Simulation summary

Ni4AgAl5 (P4/mmm, tetragonal)
functional: r²SCAN
unit cell volume: 126.2 Å³
number of formula units Z: 1
volume per atom: 12.62 Å³

Mg3B2N4 (P4_2/nnm, tetragonal)
functional: r²SCAN
unit cell volume: 265.9 Å³
number of formula units Z: 2

GaVO4 (Cmcm)
functional: PBEsol+U
unit cell volume (Z = 4): 276.4 Å³

NbRu3Si4 (R3, rhombohedral)
functional: HISS
unit cell volume (hexagonal axes): 319.4 Å³
number of atoms in the cell: 24
volume per atom: 13.31 Å³

CaSn2F6 (P42/m)
functional: GGA-PBE
unit cell volume (18 atoms): 508.7 Å³
volume per atom: 28.26 Å³

SrSn (Cmcm, orthorhombic)
functional: r²SCAN+rVV10
unit cell volume: 274.6 Å³
number of formula units Z: 4
volume per atom: 34.33 Å³

Co6Ga5Al (Cmmm, orthorhombic)
functional: GGA-PBEsol
unit cell volume: 273.9 Å³
number of atoms in the cell: 24

Mg3Cu2O5 (Immm, orthorhombic)
functional: SevenNet-l3i5 (machine-learned potential)
unit cell volume: 204.4 Å³
number of atoms in the cell: 20
volume per atom: 10.22 Å³

ordered BaHf0.5Zr0.5O3 (Fm-3m, cubic)
functional: GGA-PBEsol
unit cell volume (40 atoms): 581.2 Å³
volume per atom: 14.53 Å³

CaCu4P2 (R-3m)
functional: r²SCAN+SOC
unit cell volume (hexagonal axes): 309.0 Å³
number of atoms in the cell: 21

Nb2Ta3 (C2/m, monoclinic)
functional: HSE
unit cell volume: 180.2 Å³
number of formula units Z: 2
volume per atom: 18.02 Å³

Li3OsBr8 (C222, orthorhombic)
functional: r²SCAN+rVV10
unit cell volume (Z = 2): 613.2 Å³
volume per atom: 25.55 Å³

SrCdGe (Pnma, orthorhombic)
functional: r²SCAN+rVV10
unit cell volume: 302.2 Å³
number of formula units Z: 4
volume per atom: 25.18 Å³

AuBr (F-43m)
functional: r²SCAN+rVV10
unit cell volume: 230.9 Å³
number of atoms in the cell: 8

Li4SiO4 (I41/amd)
functional: HSE
unit cell volume: 344.5 Å³
number of atoms in the cell: 36

CdHgZnS3 (Imm2, orthorhombic)
functional: GGA-PBEsol
unit cell volume (Z = 2): 276.4 Å³